First-principles data

r²SCAN gives Te on As's site next to a vacancy of As in zinc-blende GaAs (F-43m) (remark: the host may rearrange around Te_As–v_As(0); Te_As–v_As can rearrange into a lower defect) a (0/+2) thermodynamic transition level above the valence band edge of 0.29 eV.

HSE predicts that a Mg_{Cu} center in cuprite (Cu2O) has a (0/+1) thermodynamic transition level above the valence band edge of 1.57 eV and a (0/+1) thermodynamic transition level below the conduction band edge of 0.46 eV.

HSE predicts that a nearest-neighbor Vac_{N}–Ca_{Al} pair in wurtzite AlN (P63mc) has a (-2/-1) thermodynamic transition level above the valence band edge of 5.23 eV and a (-2/-1) thermodynamic transition level below the conduction band edge of 0.37 eV.

r²SCAN with HSE06 band edges predicts that Mg on Al's site in AgAlO2 (Pna21) (remark: further charges may be stable) has a (-1/0) thermodynamic transition level above the valence band edge of 1.29 eV and a (-1/0) thermodynamic transition level below the conduction band edge of 1.09 eV.

r²SCAN with HSE06 band edges gives O vacancy in HfNb3O6 (R-3) (site 18f at 0.02 0.2 0.67) (remark: further charges may be stable) a (-1/0) thermodynamic transition level above the valence band edge of 1.46 eV, a (-1/0) thermodynamic transition level below the conduction band edge of 0.54 eV, a (-2/-1) thermodynamic transition level above the valence band edge of 1.79 eV and a (-2/-1) thermodynamic transition level below the conduction band edge of 0.22 eV.

HSE gives a Br_{Se} center in zirconium selenide ZrSe3 (P21/m) (Wyckoff position 2e at (0.74, 0.25, 0.45)) (remark: further charges may be stable) a (0/+1) thermodynamic transition level above the valence band edge of 1.00 eV and a (0/+1) thermodynamic transition level below the conduction band edge of 0.04 eV.

PBE0 gives a nearest-neighbor Vac_{Hf}–Si_{Hf} pair in hafnium oxide HfO2 (Pca21) (remark: the host may rearrange around Si_Hf–v_Hf(-2); Si_Hf–v_Hf(-4) may not be converged) a (-4/-2) thermodynamic transition level above the valence band edge of 2.29 eV.

HSE gives a H_{i} center in magnesium hafnium oxide MgHf2O5 (Cmcm) a (-1/+1) thermodynamic transition level above the valence band edge of 4.34 eV and a (-1/+1) thermodynamic transition level below the conduction band edge of 2.11 eV.

HSE predicts that a Ti_{i} center in strontium titanium oxide SrTiO3 (R-3c) (remark: By its imaginary polar vibration the perfect crystal would distort at 0 K, and these numbers are for the undistorted form) has a (+3/+4) thermodynamic transition level above the valence band edge of 2.62 eV and a (+3/+4) thermodynamic transition level below the conduction band edge of 0.79 eV.

r²SCAN with HSE06 band edges gives a Cl_{O} center in YP5O14 (C2/c) (8f lattice site located at 0.08, 0.07, 0.09) a (-1/+1) thermodynamic transition level above the valence band edge of 4.08 eV and a (-1/+1) thermodynamic transition level below the conduction band edge of 3.42 eV.

r²SCAN with HSE06 band edges gives a Si_{Al} center in CuAlSeS (I212121) (remark: further charges may be stable) a (-1/+1) thermodynamic transition level above the valence band edge of 2.06 eV and a (-1/+1) thermodynamic transition level below the conduction band edge of 0.57 eV.

HSE predicts that a Vac_{Bi} center in BiAsO4 (P21/c) has a (-3/+1) thermodynamic transition level above the valence band edge of 1.46 eV and a (-3/+1) thermodynamic transition level below the conduction band edge of 3.36 eV.

r²SCAN with HSE06 band edges predicts that a N_{S} center in Cu2CdSiTe2S2 (Fmm2) has a (-1/0) thermodynamic transition level above the valence band edge of 0.05 eV and a (-1/0) thermodynamic transition level below the conduction band edge of 1.12 eV.

r²SCAN with HSE06 band edges predicts that a F_{O} center in LaSiBO5 stillwellite (P31) (Wyckoff position 3a (0.55, 0.4, 0.67)) (remark: further charges may be stable) has a (-1/+1) thermodynamic transition level above the valence band edge of 4.93 eV and a (-1/+1) thermodynamic transition level below the conduction band edge of 2.24 eV.

DD-RSH-CAM predicts that a W_{Ta} center in aluminum tantalum oxide AlTaO4 (Pbcn) has a (0/+1) thermodynamic transition level above the valence band edge of 3.82 eV, a (0/+1) thermodynamic transition level below the conduction band edge of 2.35 eV, a (-1/0) thermodynamic transition level above the valence band edge of 4.33 eV, a (-1/0) thermodynamic transition level below the conduction band edge of 1.84 eV, a (-2/-1) thermodynamic transition level above the valence band edge of 5.40 eV and a (-2/-1) thermodynamic transition level below the conduction band edge of 0.77 eV.

r²SCAN with HSE06 band edges predicts that a Be_{B} center in Sr6ScAl(BO3)6 (R-3) has a (0/+1) thermodynamic transition level above the valence band edge of 1.25 eV, a (0/+1) thermodynamic transition level below the conduction band edge of 5.64 eV, a (-1/0) thermodynamic transition level above the valence band edge of 1.35 eV and a (-1/0) thermodynamic transition level below the conduction band edge of 5.54 eV.